Ca2AlCrO5 in Ima2, No. 46 by r²SCAN+U -> energy above the convex hull 2 meV per atom, ρ 3.75 g/cm3
CuGeF6 in P21/c, No. 14 by r²SCAN -> energy above the convex hull 11 meV per atom, crystal binding energy relative to isolated atoms 3.96 eV per atom, ρ 4.56 g/cm3